Formula  Symmetry  Method  Result
MgZnO2 (magnesium zinc oxide)  R-3m, #166  PW91  cell volume V (hexagonal axes, 12 atoms) 119.0 Å³
OsAl2  I4/mmm  rev-vdW-DF2  cell volume V 83.70 Å³; number of atoms in the cell 6; volume per atom 13.95 Å³
La2CuAuZn4Ge2  Amm2, #38  r2SCAN  cell volume V 389.1 Å³; number of formula units Z 2
NbSeS2  P-1  r2SCAN+rVV10  conventional cell volume (Z = 4) 321.9 Å³; volume per atom 20.12 Å³
Mg2Mo3O8  R3m  r2SCAN  volume of the conventional unit cell (hexagonal axes) 454.7 Å³; number of formula units Z 3
KBeInI4  P21/m  r2SCAN+rVV10  unit cell volume 515.5 Å³; number of formula units Z 2
intermetallic HfIr3  Pm-3m, #221  PET-OMat-S (machine-learned potential)  volume of the conventional unit cell (4 atoms) 62.35 Å³; volume per atom 15.59 Å³
FePtSb (iron platinum antimonide)  P-62m, #189  PBE  cell volume (Z = 3) 153.9 Å³
TaNbP2 (tantalum niobium phosphide)  C2, #5  PBEsol  volume of the conventional unit cell 495.5 Å³; number of atoms in the cell 32
intermetallic Ag7Cu2  I4/mmm, #139  PET-OMat-S (machine-learned potential)  conventional cell volume (18 atoms) 296.5 Å³; volume per atom 16.47 Å³
wurtz-stannite CZSiS  -  r2SCAN+rVV10  unit cell volume 283.4 Å³; number of formula units Z 2
Fe8PdGa7Te8O48  C2, #5  r2SCAN  unit cell volume (Z = 2) 1529 Å³; volume per atom 10.62 Å³
Ta3ZrN4 (tantalum zirconium nitride)  P-6m2, #187  rev-vdW-DF2  unit-cell volume (8 atoms) 89.08 Å³
dialuminum trisulfide  Cc, #9  r2SCAN  unit-cell volume 435.2 Å³; number of formula units Z 4
HfGaAlGe (hafnium gallium aluminum germanide)  I-4m2, #119  r2SCAN  cell volume V (8 atoms) 135.0 Å³; volume per atom 16.87 Å³
CaAuMnSi2 (calcium gold manganese silicide)  I-4m2, #119  N12  unit-cell volume (10 atoms) 167.9 Å³; volume per atom 16.79 Å³
Lu3HfN4  Pm-3m  PBE  volume of the unit cell (8 atoms) 103.1 Å³
InGa3N4 (indium gallium nitride)  Cm, #8  r2SCAN  conventional cell volume (16 atoms) 197.9 Å³
intermetallic InZr4Cu  P4/mmm, #123  HSE06  unit cell volume (6 atoms) 127.2 Å³
ScFeBC  P4mm, #99  MACE-MPA-0 (machine-learned potential)  cell volume V (8 atoms) 86.35 Å³
Hf2S3Se  Pm, #6  r2SCAN+D3(BJ)-ATM  unit-cell volume (6 atoms) 140.1 Å³; volume per atom 23.36 Å³
Ir2B (iridium boride)  P63/mmc, #194  r2SCAN  volume of the conventional unit cell (6 atoms) 70.98 Å³
intermetallic Ta2Cr3Mn  Cmmm, #65  PET-OMat-S (machine-learned potential)  cell volume 168.5 Å³; number of atoms in the cell 12
rutile-type tungsten(IV) oxide  -  r2SCAN  unit cell volume (6 atoms) 66.55 Å³
intermetallic NbRuZn2  P4/mmm, #123  HISS+SOC  conventional cell volume (Z = 1) 58.69 Å³; volume per atom 14.67 Å³
kermesite (antimony oxysulfide)  -  r2SCAN+D4  conventional cell volume (20 atoms) 447.6 Å³
TaCoCu4  F-43m  PET-OMat-S (machine-learned potential)  unit cell volume (Z = 4) 300.6 Å³
caesium triborate  Fdd2, #43  r2SCAN  conventional cell volume (72 atoms) 1045 Å³
MoNbO4 (molybdenum niobium oxide)  P-421m, #113  PBE  volume of the unit cell (Z = 2) 139.7 Å³
SrHfSb (strontium hafnium antimonide)  I4/mmm, #139  HSE06  unit-cell volume 353.2 Å³; number of atoms in the cell 12
Rb2ScSbTe4  P2/m, #10  PET-OMAD-S+D3(BJ) (machine-learned potential)  volume of the conventional unit cell 262.2 Å³; number of formula units Z 1; volume per atom 32.77 Å³
CuMg8Zn6AlTe16  I-42m, #121  r2SCAN  volume of the unit cell (Z = 2) 1987 Å³